Computed values

Within r²SCAN, Na₃Pd₃Cd₂ (P6̄2m, no. 189) is found to have a mean Bader charge on sodium atoms of 0.75 e, a mean Bader charge on palladium atoms of -0.87 e and a mean Bader charge on cadmium atoms of 0.19 e. Within r²SCAN, CaAg₁₀In₂ (Fmmm, no. 69) is found to have a zz component of the Ca electric-field-gradient tensor in its principal axis system of -0.11 ×10²¹ V/m², a Ca-site field-gradient asymmetry parameter of 0.80, a magnitude of CQ(Ca) of 0.107 MHz, a max. NQR freq. (Ca) of 0.021 MHz, a zz component of the In electric-field-gradient tensor in its principal axis system of -4.87 ×10²¹ V/m² and an In-site field-gradient asymmetry parameter of 0.37. Ru₂PdAl₃ (P4/mmm, no. 123) was studied in r²SCAN (remark: metallic, and in good metals electrons carry most of the heat), where its K/G equals 1.82, its longitudinal elastic wave velocity (vl) equals 6.60 km s⁻¹, its shear wave velocity equals 3.71 km s⁻¹, its Debye velocity equals 4.13 km s⁻¹, its Debye temperature (ΘD) equals 516 K and its minimum lattice contribution to the thermal conductivity equals 1.4 W/(m·K). Within r²SCAN+rVV10, cubic Mo₃Si(110) covered by rhombohedral LiPb(011̄2) is found to have a work of separation of 2.41 J m-2, a shortest film–substrate distance of 2.78 Å and a contact potential difference (CPD) of -0.10 eV.